Computed values

Formula & Space group & Theory & Average partial charge on rubidium by Bader partitioning [e] & Average partial charge on actinium by Bader partitioning [e] & Average partial charge on palladium by Bader partitioning [e] & Average partial charge on hydrogen by Bader partitioning [e] \\
\hline
RbAcPd2H6 & C2/c & r2SCAN & 0.81 & 2.01 & -0.21 & -0.40 \\